DFT results

Compound; Symmetry; System; Method; Remark; Result
InLa2O2; I4/mmm; -; r²SCAN; -; mean atomic volume 23.8 Å3/atom
SnZnAs2; P-4m2; lattice parameters set to ZnSnP2 values; r²SCAN; -; lowest optical-branch frequency at the BZ center (negative for an imaginary mode) 45.68 cm-1
HfCaLi2F8; I-4; -; r²SCAN; -; "maximum longitudinal piezoelectric stress coefficient 0.08 C/m2; largest longitudinal piezoelectric charge coefficient 1.4 pC/N; largest shear piezoelectric modulus d 8.0 pC/N; absolute value of the hydrostatic piezoelectric charge coefficient 0.0 pC/N; largest longitudinal piezoelectric voltage constant 21.4 mV m/N; maximum thickness-mode electromechanical coupling coefficient k_t² 0.1 %"
Ga2ZnCu3; P4/mmm; -; GGA-PBEsol; without LO-TO splitting; highest phonon wavenumber at q = 0 (without LO–TO splitting) 198 cm-1
BiCa2I; P3m1; -; PBE0; -; computed E_gap 2.69 eV
Hg2Cd3SeS4; I-4m2; -; HSE; -; computed E_gap 1.01 eV
Au2HoSi2; I4/mmm; -; r²SCAN; -; "CIELAB lightness L* 75; color coordinate a* -1; CIELAB yellow-blue coordinate b* -2; CIELAB chroma C* 2"
Al2CrNb3B2; P3m1; -; GGA-PBEsol; -; E_f -0.34 eV/atom